Q: What does AM05 give for Nb3CN2 in P6_322?
A: The conventional cell volume (Z = 2) is 128.8 Å³.

Task: estimate the r2SCAN result for BaSi7P10 in P1.
Answer: volume of the unit cell (18 atoms) 372.2 Å³

Task: estimate the MACE-MPA-0 (machine-learned potential) result for In3ZnSr4 in P4/mmm.
Answer: cell volume V (Z = 1) 265.2 Å³ and volume per atom 33.15 Å³

Q: What does PET-OMat-S (machine-learned potential) give for Li4Pt in Im-3m?
A: The cell volume is 196.2 Å³ and the number of atoms in the cell is 10.

Task: estimate the r²SCANh result for Ca16ZrGe15O48 in P-1.
Answer: cell volume V 834.4 Å³ and number of formula units Z 1

Task: estimate the r²SCAN+rVV10 result for IrKSe2 in R-3m.
Answer: unit cell volume (hexagonal axes, 12 atoms) 271.1 Å³

Task: estimate the HSE06 result for Mn2Nd2Ca2O9 in P2_1/c.
Answer: volume of the conventional unit cell 713.4 Å³, number of atoms in the cell 60 and volume per atom 11.89 Å³

Task: estimate the r²SCAN+rVV10 result for Ba2Ga6Sn9Sb2 in F-43m.
Answer: unit cell volume (152 atoms) 4811 Å³ and volume per atom 31.65 Å³

Q: What does SevenNet-l3i5 (machine-learned potential) give for TiCr4Se8 in P-3m1?
A: The cell volume is 269.1 Å³, the number of atoms in the cell is 13 and the volume per atom is 20.70 Å³.

Task: estimate the r2SCAN result for Lu2Ba3S6 in I4/mmm.
Answer: conventional cell volume (Z = 2) 645.8 Å³

Task: estimate the r²SCAN+rVV10 result for Mo2V2O11 in P-1.
Answer: unit-cell volume (Z = 1) 197.8 Å³

Task: estimate the r2SCAN result for Cu12RhO16P3 in P1.
Answer: volume of the unit cell (Z = 1) 366.1 Å³ and volume per atom 11.44 Å³